{"formula": "Ge6MoWCo4", "sg": "I4/mmm", "xc": "DFT-PBEsol", "cell volume [Å³]": 308.9, "number of formula units Z": 2}
{"formula": "La2FeAlO6", "sg": "C2/m", "xc": "MACE-MPA-0 (machine-learned potential)", "conventional cell volume [Å³]": 237.3, "number of formula units Z": 2}
{"formula": "TiMn2 Laves phase", "xc": "vdW-DF-cx", "volume of the conventional unit cell [Å³]": 146.5, "number of formula units Z": 4, "volume per atom [Å³]": 12.21}
{"formula": "ordered In0.5Ga0.5P", "sg": "Pmmn", "xc": "DFT-PBEsol", "unit-cell volume (8 atoms) [Å³]": 147.3}
{"formula": "CoSnSb", "sg": "F-43m", "xc": "DFT-r2SCAN", "unit cell volume (12 atoms) [Å³]": 237.0, "volume per atom [Å³]": 19.75}
{"formula": "ordered GaAs0.25Sb0.75", "sg": "Pmm2", "xc": "DFT-PBEsol", "unit cell volume (8 atoms) [Å³]": 216.2, "volume per atom [Å³]": 27.02}
{"formula": "Zn4HgO5", "sg": "I4/m", "xc": "SevenNet-0 (machine-learned potential)", "volume of the unit cell [Å³]": 225.9, "number of formula units Z": 2}
{"formula": "MgSm2Y", "sg": "P4mm", "xc": "DFT-PBEsol", "remark": "doubtful", "unit-cell volume (4 atoms) [Å³]": 122.6, "volume per atom [Å³]": 30.64}
{"formula": "Rb2NaAuH6", "sg": "I4/mmm", "xc": "DFT-r2SCAN", "cell volume [Å³]": 347.7, "number of atoms in the cell": 20}
{"formula": "Bi5As11O23", "sg": "P1", "xc": "r2SCAN+rVV10", "cell volume V [Å³]": 605.7, "number of formula units Z": 1, "volume per atom [Å³]": 15.53}
{"formula": "InGa3P2Sb2", "sg": "C2", "xc": "DFT-PBEsol", "cell volume V [Å³]": 403.4, "number of formula units Z": 2}
{"formula": "Ag2CuUCl8", "sg": "P2/m", "xc": "r2SCAN+rVV10", "cell volume (Z = 1) [Å³]": 289.3}
{"formula": "Nb2CAs MAX phase", "xc": "DFT-PBEsol", "cell volume V (Z = 2) [Å³]": 112.2, "volume per atom [Å³]": 14.03}
{"formula": "MgHg5Se6", "sg": "R3", "xc": "DFT-r2SCAN", "unit cell volume (hexagonal axes, Z = 3) [Å³]": 1048, "volume per atom [Å³]": 29.10}
{"formula": "IrCoSi2", "sg": "P2_1", "xc": "DFT-PBEsol", "unit cell volume [Å³]": 95.97, "number of formula units Z": 2}
{"formula": "PuTiCl6", "sg": "C2/m", "xc": "r2SCAN+U+rVV10", "volume of the unit cell [Å³]": 422.9, "number of formula units Z": 2, "volume per atom [Å³]": 26.43}